YInOS2 (space group P4/nmm); MACE-MPA-0 (machine-learned potential); G$_H$: 36.56 GPa; Young's modulus E in the Hill approximation: 94.04 GPa; second-order elastic constant C$_{11}$: 142.6 GPa; second-order elastic constant C$_{12}$: 42.71 GPa; second-order elastic constant C$_{13}$: 44.66 GPa; second-order elastic constant C$_{33}$: 113.3 GPa
ordered Si$_{0.5}$Ge$_{0.5}$O$_2$ (space group I$\bar{4}$); GGA-PBEsol; G$_H$: 22.21 GPa; Young's modulus E in the Hill approximation: 52.21 GPa; second-order elastic constant C$_{11}$: 66.48 GPa; second-order elastic constant C$_{12}$: -14.47 GPa; second-order elastic constant C$_{13}$: 21.67 GPa